Calculated properties

With DFT (PBEsol), we obtain for Zr6Cr3Ir2Pd (Cmmm) a unit cell volume of 406.2 Å³, a number of formula units Z of 2 and a volume per atom of 16.92 Å³.
Calculations on ordered W0.5Mo0.5S2 (No. 164) with rev-vdW-DF2 yield a unit cell volume of 214.9 Å³ and a number of atoms in the cell of 12.